DFT results

Task: estimate the r2SCAN result for La3Pt2Sn3 (space group Cmcm).
Answer: heat of formation -1.09 eV atom⁻¹

Task: estimate the N12 result for B4NP2As (space group Cm).
Answer: heat of formation -0.24 eV atom⁻¹

Q: What does r2SCAN give for Sc₃IrGaAl₂Ge₂ (space group Amm2)?
A: The heat of formation is -0.93 eV atom⁻¹.

Q: What does r2SCAN give for ThMgAsN (space group R-3m)?
A: The heat of formation is -1.49 eV atom⁻¹.

Task: estimate the r2SCAN result for ZnZr₆N₃ (space group P2₁/m).
Answer: heat of formation -1.24 eV atom⁻¹

Q: What does HSE06 give for LiCdSeI (space group R3m)?
A: The heat of formation is -1.05 eV atom⁻¹.

Task: estimate the PBEsol result for FeNiPd₃Au (space group Pmmm) (periodic 1/1 multilayer).
Answer: heat of formation -0.04 eV atom⁻¹

Q: What does r2SCAN give for HfZrNi₂Cu₂Al₂ (space group P3m1) (periodic 1/1 multilayer)?
A: The heat of formation is -0.52 eV atom⁻¹.